Computed values

r²SCAN with HSE06 band edges gives Au3Cu on Ge(001) (remark: this method failed its lab check) an n-type SBH of 0.61 eV and a p-type SBH of 0.05 eV.
r²SCAN+rVV10 with HSE06 band edges gives Ibam V6Si5(010) on P-31m CdAs2O6(10-10) (remark: this method failed a lab check: a barrier's change between two metals on one substrate) an n-type SBH of 0.63 eV and a p-type SBH of 3.59 eV.
r²SCAN+rVV10 with HSE06 band edges gives P4̄m2 AlInAs₂(112) [zincblende (110)] covered by P6₃/mmc PdTe(101̄0) (remark: this method failed a lab check: a barrier's change between two metals on one substrate) an n-type SBH of 0.89 eV and a p-type SBH of 0.51 eV.
r²SCAN with HSE06 band edges predicts that the ZrSi₂/Si(001) contact, with In segregated at the interface (remark: this method failed its lab check) has an n-type SBH of 0.45 eV and a p-type SBH of 0.67 eV.
r²SCAN+rVV10 with HSE06 band edges gives K(110) on CeO2(111) (fluorite structure) an n-type SBH of 0.785 eV.
r²SCAN+rVV10 with HSE06 band edges predicts that P3₂21 SiO₂(011̄1) covered by Pmmn Cu₃Al(100) (remark: this method failed a lab check: a barrier's change between two metals on one substrate) has an n-type SBH of 3.41 eV and a p-type SBH of 4.46 eV.
r²SCAN with HSE06 band edges gives the TaRu/Ge(111) contact (remark: this method failed its lab check) an n-type SBH of 0.51 eV and a p-type SBH of 0.14 eV.
r²SCAN+rVV10 with HSE06 band edges predicts that ML h-BN/Nb₂CS₂ has an n-type SBH of 4.577 eV and a p-type SBH of 1.044 eV.
r²SCAN+rVV10 with HSE06 band edges predicts that Cmc2₁ Bi₂GeO₅(100) covered by Pnnm NiSb₂(010) (remark: this method failed a lab check: a barrier's change between two metals on one substrate) has an n-type SBH of 0.284 eV and a p-type SBH of 3.25 eV.
r²SCAN with HSE06 band edges gives the Os/O-terminated diamond(001) contact (remark: this method failed its lab check) an n-type SBH of 3.24 eV and a p-type SBH of 2.06 eV.
r²SCAN with hybrid band edges predicts that the a-Hf₀.₈Y₀.₂O₁.₁₆N₀.₅/ML WS₂ interface (remark: a learned potential made the glass; this method failed its lab check) has an electron barrier height of 2.00 eV and a hole barrier height of 0.179 eV.
r²SCAN with HSE06 band edges predicts that the V₂B₃/F-terminated diamond(111) contact (remark: this method failed its lab check) has an n-type SBH of 0.27 eV and a p-type SBH of 5.03 eV.
r²SCAN with HSE06 band edges gives the NbAu₂/Ge(001) contact (remark: this method failed its lab check) an n-type SBH of 0.64 eV and a p-type SBH of 0.01 eV.
r²SCAN+rVV10 with HSE06 band edges predicts that P6₃/mmc WSe₂(0001) covered by P6₃/mmc Hf₂S(0001) (remark: this method failed a lab check: a barrier's change between two metals on one substrate) has an n-type SBH of 0.52 eV and a p-type SBH of 0.90 eV.
r²SCAN+rVV10 with HSE06 band edges predicts that the In(101)–Hf-terminated orthorhombic perovskite-type SrHfO₃(101) interface has an n-type SBH of 2.19 eV.
r²SCAN+rVV10 with HSE06 band edges predicts that Fm-3m HoAs(100) on Cmcm BaCu4S3(010) (remark: this method failed a lab check: a barrier's change between two metals on one substrate; 4f levels left out) has an n-type SBH of -0.05 eV and a p-type SBH of 0.92 eV.
r²SCAN with HSE06 band edges gives the NiB/Ge(111) contact (remark: this method failed its lab check) an n-type SBH of 0.59 eV and a p-type SBH of 0.07 eV.
r²SCAN with HSE06 band edges gives the Ti₅Si₃/AlGaAs₂(001) contact (remark: this method failed a lab check: a barrier's change between two contacts on one III–V crystal; this method failed a lab check: a barrier's change between two nitrides or other such compounds on Si or Ge) an n-type SBH of 0.72 eV and a p-type SBH of 1.02 eV.
r²SCAN+rVV10 with HSE06 band edges predicts that I4₁/a SrWO₄(001) covered by Pm3̄m CuAu₃(100) (remark: this method failed a lab check: a barrier's change between two metals on one substrate) has an n-type SBH of 1.58 eV and a p-type SBH of 4.37 eV.
r²SCAN+rVV10 with HSE06 band edges gives the Co(0001)–Ca-terminated orthorhombic perovskite-type CaZrO₃(010) interface an n-type SBH of 1.92 eV.
r²SCAN+rVV10 with HSE06 band edges gives P4₂/mnm MgF₂(100) covered by Pm3̄m ScAl₃(100) (remark: this method failed a lab check: a barrier's change between two metals on one substrate) an n-type SBH of 1.87 eV and a p-type SBH of 7.77 eV.
r²SCAN with HSE06 band edges predicts that La on Ge(001) has an n-type SBH of 0.22 eV and a p-type SBH of 0.44 eV.
r²SCAN+rVV10 with HSE06 band edges predicts that Fm-3m Pt(111) on Pnma PbBr2(001) (remark: this method failed a lab check: a barrier's change between two metals on one substrate) has an n-type SBH of 1.40 eV and a p-type SBH of 2.11 eV.
r²SCAN+rVV10 with HSE06 band edges gives Pca2₁ PtGeSe(010) covered by Im3̄m Mo(100) (remark: this method failed a lab check: a barrier's change between two metals on one substrate) an n-type SBH of 0.23 eV and a p-type SBH of 0.67 eV.